Calculated properties

compound & space group & functional & result \\
\hline
CaNiS2O8 & C2/m & r2SCAN+U & average spin moment per Ni atom including induced moments 2 μB \\
MnZn4Se5 & R3m & r2SCAN meta-GGA & average spin moment per Mn atom including induced moments 4.87 μB \\
IrInO4 & I41md & r2SCAN meta-GGA & average spin moment per Ir atom including induced moments 1.32 μB \\
MoKCl6 & Cm & r2SCAN+U+rVV10 & average spin moment per Mo atom including induced moments 1 μB \\